Simulation summary

r²SCAN predicts that monoclinic Cu2GeS3 has a mh* (Fröhlich model) of 0.76 m_e and an electron Fröhlich mass of 0.14 m_e.

r²SCAN predicts that monoclinic Al3InN4 [Cm] has a mh* (Fröhlich model) of 2.2 m_e and an electron Fröhlich mass of 0.26 m_e.

r²SCAN gives tetragonal ZnCa2N2 [I4/mmm] a mh* (Fröhlich model) of 1.1 m_e and an electron Fröhlich mass of 1.8 m_e.